DFT results

Q: What does revPBE+D3 give for pyrite-type CoSe2?
A: The total spin moment per formula unit is 0.8 μB.

Task: estimate the r2SCAN+U result for B6CrInO18Sr6 (#148).
Answer: total magnetic moment 3.00 μB/formula unit

Task: estimate the r2SCAN+rVV10 result for Na2ZrAl5Si2 (I4/mmm).
Answer: magnetic moment 0.00 μB per formula unit

Task: estimate the PBEsol+SOC result for BaFe2Se4 (#87) (remark: not the ground state).
Answer: total spin moment per formula unit 5.20 μB

Task: estimate the r2SCAN result for CO4Ta (#148).
Answer: net moment 0.00 μB/formula unit

Task: estimate the mBEEF result for CoPt2Pd2 (I4mm) (remark: another spin order may be lower).
Answer: net magnetic moment 3.16 μB per formula unit

Q: What does HSE06 give for As2Cu4P6Si (#15)?
A: The net moment is 0.00 μB per formula unit.

Task: estimate the r2SCAN+U result for CrLi4Mn3O8 (#12) (remark: the magnetic order is undecided).
Answer: total spin moment 0.00 μB/formula unit

Task: estimate the r2SCAN+D4 result for Bi2AsSe3 (P-3m1).
Answer: net moment per formula unit 0.00 μB

Task: estimate the vdW-DF-cx result for Ge2AsS2 (C2/m).
Answer: total magnetic moment 0.00 μB/formula unit

Task: estimate the HSE06 result for O3SrZn2 (#36).
Answer: total magnetic moment 0.00 μB/formula unit

Q: What does r2SCAN+U give for FMn (#166)?
A: The magnetic moment is 0.00 μB/formula unit.

Q: What does r2SCAN+rVV10 give for Ta4CPS (R-3m)?
A: The magnetic moment per formula unit is 0.00 μB.

Q: What does r2SCAN give for FeIrP2Ru (#156)?
A: The total magnetic moment is 0.00 μB per formula unit.

Task: estimate the r2SCAN result for Ti5WPd4 (P4/mmm).
Answer: magnetic moment 1.42 μB/formula unit

Q: What does r2SCAN give for Ba2CdSe3 (Pnma)?
A: The net magnetic moment per formula unit is 0.00 μB.

Q: What does PBEsol give for Pt3U (#194)?
A: The net magnetic moment per formula unit is 1.28 μB.

Q: What does r2SCAN+rVV10 give for As4S2Se (#166)?
A: The net moment is 0.00 μB/formula unit.

Task: estimate the r2SCAN result for MgNi4In (F-43m).
Answer: net magnetic moment 0.00 μB/formula unit

Task: estimate the r2SCANh result for O31Si8TeZn16 (#1).
Answer: magnetic moment 0.00 μB per formula unit

Task: estimate the PBEsol result for FeGaRhRu (#216).
Answer: magnetic moment 4.05 μB/formula unit

Task: estimate the r2SCAN result for DyMoB4 (Pbam) (remark: 4f moments left out).
Answer: total spin moment 0.00 μB per formula unit

Task: estimate the r2SCAN result for Rb3Nb8O12 (I4mm) (remark: the magnetic order is undecided).
Answer: net moment per formula unit 0.88 μB

Q: What does r2SCAN+rVV10 give for Ba3N3Nb (#176)?
A: The total spin moment per formula unit is 0.00 μB.

Task: estimate the r2SCAN result for GeMnP2 chalcopyrite.
Answer: total magnetic moment 0.00 μB per formula unit

Q: What does r2SCAN give for In3AlO6 (Ia-3)?
A: The magnetic moment is 0.00 μB/formula unit.

Task: estimate the r2SCAN result for FeMoO12S3 (#7) (remark: the magnetic order is undecided).
Answer: magnetic moment 2.00 μB per formula unit

Task: estimate the PBE+U result for FHNiO (#31).
Answer: total magnetic moment per formula unit 0.00 μB

Q: What does r2SCAN give for N2WZr (#12)?
A: The net magnetic moment is 0.00 μB/formula unit.

Q: What does HSEsol give for HgTe5Zn4 (#82)?
A: The magnetic moment is 0.00 μB/formula unit.

Q: What does HSE06 give for SrMnGe (P4/nmm) (remark: other calculations of this phase find no net moment)?
A: The total spin moment is 3.94 μB/formula unit.

Q: What does r2SCAN+U give for Cu2MnO24P6V3 (#1)?
A: The total spin moment is 6.00 μB per formula unit.